{"compound": "B20 PtAl", "method": "CHGNet 0.3.0 (machine-learned potential)", "unit cell volume (8 atoms) [Å³]": 119.3}
{"compound": "orthorhombic RhAuCu₂Zn₄", "space_group": "Pmmm, No. 47", "method": "SevenNet-l3i5 (machine-learned potential)", "unit cell volume [Å³]": 113.2, "number of atoms in the cell": 8, "volume per atom [Å³]": 14.15}
{"compound": "Zr2V3Mn", "space_group": "R-3m", "method": "MACE-MPA-0 (machine-learned potential)", "unit cell volume (hexagonal axes, Z = 3) [Å³]": 288.2}
{"compound": "RuNi2Pt2Pd", "space_group": "I-4m2", "method": "N12", "remark": "doubtful", "unit cell volume (Z = 4) [Å³]": 318.7}
{"compound": "monoclinic Ba₂SrWO₆", "space_group": "C2/m, No. 12", "method": "DFT (r2SCAN)", "unit cell volume (Z = 2) [Å³]": 317.0, "volume per atom [Å³]": 15.85}
{"compound": "tetragonal Ba₅Hf₄O₁₃", "space_group": "I4/mmm, No. 139", "method": "DFT (r2SCAN)", "unit cell volume (44 atoms) [Å³]": 665.7, "volume per atom [Å³]": 15.13}
{"compound": "tetragonal Ti₃Pt₃Ge₂Sn", "space_group": "I4̄m2, No. 119", "method": "DFT (PBEsol)", "unit cell volume (18 atoms) [Å³]": 324.0, "volume per atom [Å³]": 18.00}
{"compound": "PbB2GeO6", "space_group": "R-3", "method": "vdW-DF2", "unit cell volume (hexagonal axes) [Å³]": 362.3, "number of atoms in the cell": 30}
{"compound": "monoclinic MgWS₄", "space_group": "P2/c, No. 13", "method": "DFT (r2SCAN)", "unit cell volume [Å³]": 246.0, "number of formula units Z": 2}
{"compound": "hexagonal SnBiF", "space_group": "P6̄m2, No. 187", "method": "PET-MAD-S 1.6 (machine-learned potential)", "unit cell volume [Å³]": 65.34, "number of atoms in the cell": 3, "volume per atom [Å³]": 21.78}
{"compound": "orthorhombic AgCu₅", "space_group": "Cmmm, No. 65", "method": "DFT (PBEsol)", "unit cell volume (12 atoms) [Å³]": 147.0}
{"compound": "trigonal MgZn₃S₂Se₂", "space_group": "P3m1, No. 156", "method": "DFT (PBE)", "unit cell volume [Å³]": 180.7, "number of formula units Z": 1}
{"compound": "hexagonal W₄AuGeC₂", "space_group": "P6̄m2, No. 187", "method": "DFT (r2SCAN)", "unit cell volume [Å³]": 109.1, "number of atoms in the cell": 8}
{"compound": "monoclinic Bi₇Cu₈GeS₁₆", "space_group": "Pm, No. 6", "method": "DFT (r2SCAN)", "unit cell volume (32 atoms) [Å³]": 691.8}
{"compound": "HgSrO2", "space_group": "R-3m", "method": "r²SCAN+D3(BJ)", "unit cell volume (hexagonal axes, Z = 3) [Å³]": 239.2, "volume per atom [Å³]": 19.93}
{"compound": "tetragonal KAg₂PS₄", "space_group": "I4̄2m, No. 121", "method": "r²SCAN+rVV10", "unit cell volume (16 atoms) [Å³]": 352.8, "volume per atom [Å³]": 22.05}
{"compound": "trigonal SnGeSiO₆", "space_group": "P312, No. 149", "method": "DFT (r2SCAN)", "unit cell volume (Z = 1) [Å³]": 86.69}
{"compound": "trigonal TlSiS₃", "space_group": "P3̄1m, No. 162", "method": "rVV10", "unit cell volume (10 atoms) [Å³]": 234.9}
{"compound": "MoSTe", "space_group": "P-3m1", "method": "SevenNet-0+D3(BJ) (machine-learned potential)", "unit cell volume [Å³]": 120.2, "number of formula units Z": 2, "volume per atom [Å³]": 20.04}
{"compound": "Sc2TiO5", "space_group": "Cmcm", "method": "MACE-MPA-0 (machine-learned potential)", "unit cell volume [Å³]": 411.4, "number of atoms in the cell": 32}
{"compound": "orthorhombic SmSeO₃Cl", "space_group": "Pnma, No. 62", "method": "DFT (PBEsol)", "unit cell volume [Å³]": 457.8, "number of formula units Z": 4, "volume per atom [Å³]": 19.08}
{"compound": "monoclinic C₆H₄N₂S₂", "space_group": "P2₁/c, No. 14", "method": "r²SCAN+rVV10", "unit cell volume (Z = 2) [Å³]": 332.1}
{"compound": "monoclinic Rb₂Cu₃SbF₁₁", "space_group": "Cm, No. 8", "method": "r²SCAN+U", "unit cell volume [Å³]": 543.0, "number of formula units Z": 2}
{"compound": "monoclinic KCa₂AcTe₄", "space_group": "P2/m, No. 10", "method": "r²SCAN+rVV10", "unit cell volume (Z = 1) [Å³]": 284.3, "volume per atom [Å³]": 35.54}